Calculated properties

## BaMg2Ge2 (I4/mmm)
r2SCAN results
vibrational entropy (50 K): 20.5 J/(mol K)
vibrational entropy (100 K): 63.5 J/(mol K)
vibrational entropy (200 K): 132.0 J/(mol K)
vibrational entropy (298 K): 177.5 J/(mol K)
vibrational entropy (600 K): 262.5 J/(mol K)
vibrational entropy (1000 K): 325.5 J/(mol K)

## tetragonal Rb2TeBr6 (I4/m)
r²SCAN+rVV10 results
vibrational entropy (50 K): 122.4 J/(mol K)
vibrational entropy (100 K): 241.2 J/(mol K)
vibrational entropy (200 K): 383.4 J/(mol K)
vibrational entropy (298 K): 470.7 J/(mol K)
vibrational entropy (600 K): 625.5 J/(mol K)
vibrational entropy (1000 K): 740.7 J/(mol K)

## AgCo5S8 (F-43m, cubic)
r2SCAN results
vibrational entropy (50 K): 18 J/(mol K)
vibrational entropy (100 K): 77 J/(mol K)
vibrational entropy (200 K): 218 J/(mol K)
vibrational entropy (298 K): 332 J/(mol K)
vibrational entropy (600 K): 557 J/(mol K)
vibrational entropy (1000 K): 732 J/(mol K)

## ZnPtTeO6 (P42nm)
r2SCAN results
vibrational entropy (50 K): 7.2 J/(mol K)
vibrational entropy (100 K): 35.1 J/(mol K)
vibrational entropy (200 K): 100.8 J/(mol K)
vibrational entropy (298 K): 158.4 J/(mol K)
vibrational entropy (600 K): 289.8 J/(mol K)
vibrational entropy (1000 K): 398.7 J/(mol K)